Simulation summary

We ran r2SCAN meta-GGA on Sc₃Ni₂Ga (space group P4/mmm) and found that its calculated band-gap energy is 0.00 eV.